Calculated properties

Q: What does r2SCAN give for orthorhombic BaIn (Cmcm, No. 63)?
A: The volume of the conventional unit cell is 582.7 Å³, the number of formula units Z is 8 and the volume per atom is 36.42 Å³.

Task: estimate the PBEsol result for orthorhombic NaCoF3 (Pnma, No. 62) (remark: not the ground state).
Answer: unit cell volume 231.3 Å³ and number of atoms in the cell 20